Simulation summary

With DFT-r2SCAN, we obtain for the orthorhombic Cu2Sc2O5 (1 0 0) surface [Pna21] (terminated by O over Cu, Sc and O) an energy of the lowest unoccupied surface state below the CBM of 0.71 eV and an isotropic surface stress f (tensile positive) of 0.3 N/m.
Calculations on trigonal TcBe8Al3 [P3m1] with DFT-r2SCAN yield a λ at the reflectance dip of 400 nm and a reflectance at the dip of 51 %.
Calculations on trigonal TlGaTeO6 [P-31c] with r2SCAN+SOC yield a SOC-induced valence-band spin splitting of 0.00 meV, a valence-band spin-splitting constant of 0.00 eV Å, a spin-orbit-induced spin splitting in the conduction band of 0.00 meV and a linear spin-splitting coefficient of the conduction band of 0.00 eV Å.
With r2SCAN+rVV10 shifted to the HSE06 gap, we obtain for triclinic C17H15BrO3S [P-1] a refractive index in the long-wavelength limit of 1.81, an optical dielectric constant of 3.29, a refractive index n (λ = 589 nm) of 1.87, an optical anisotropy Δn in the long-wavelength limit of 0.269, a birefringence value (Δn) at λ = 589 nm of 0.305 and an Abbe number Vd of 21.